DFT results

ordered VTa0.5Nb0.5O4 (space group Immm) was studied in PBEsol (remark: doubtful: it includes the strain energy of another functional's geometry), where its energy of mixing from VNbO4 and VTaO4 in the Cmmm structure equals -0.410 meV/atom.